Simulation summary

α-Al(100) on an orthorhombic KNbO₃(100) substrate, fit 2 / r2SCAN+rVV10 (remark: this method failed a lab check: work of separation) / work of separation 0.613 J/m²
β-W(110) on an olivine-type Ca₂GeO₄(100) substrate / r2SCAN+rVV10 (remark: this method failed a lab check: work of separation) / work of separation 2.01 J/m²
cubic Y₂O₃(110) on a cubic C(100) substrate / r2SCAN+rVV10 / work of separation 1.77 J/m² / shortest distance across 1.41 Å / interface dipole -3.23 eV
tetragonal GeO₂(110) on a cubic CdS(110) substrate / r2SCAN+rVV10 / work of separation 0.412 J/m² / shortest distance across 2.36 Å / interface dipole 0.375 eV
hexagonal LaGa₂(0001) on a rhombohedral ZnGeO₃(0001) substrate / r2SCAN+rVV10 (remark: this method failed a lab check: work of separation) / work of separation 1.78 J/m²
trigonal BaZnO₂(01-12) on a rhombohedral CuRhO₂(01-12) substrate / r2SCAN+rVV10 / work of separation 1.74 J/m² / shortest distance across 2.04 Å / interface dipole -0.46 eV
Fm-3m NaI(100) on Fm-3m MgO(100) / r2SCAN+rVV10 / work of separation 0.28 J/m² / shortest distance across 2.55 Å / interface dipole 0.23 eV
orthorhombic BaSi₂O₅(100) on a cubic CdTe(111)B substrate / r2SCAN+rVV10 / work of separation 0.71 J/m² / shortest distance across 2.23 Å / interface dipole -1.91 eV
hexagonal Be(10-11) on a monoclinic CuNbO₃(110) substrate / r2SCAN+rVV10 (remark: this method failed a lab check: work of separation) / work of separation 1.81 J/m²
R-3m CuCrO2(11-20) on P63/mmc MoSe2(0001) / r2SCAN+rVV10 / work of separation 0.562 J/m² / shortest distance across 2.81 Å / interface dipole -0.0402 eV
tetragonal ZnGa₂S₄(100) on a tetragonal Cu₂ZnGeS₄(001) substrate / r2SCAN+rVV10 / work of separation 0.365 J/m² / shortest distance across 2.25 Å / interface dipole -0.637 eV
Cu3Au(111) on La-ended La2SiO5(010) (X1 oxyorthosilicate structure) / r2SCAN+rVV10 (remark: this method failed a lab check: a work of adhesion's change between two substrates) / work of separation 0.830 J/m² / work of adhesion (at most twice the metal's surface energy) 0.829 J/m² / contact angle 119 degrees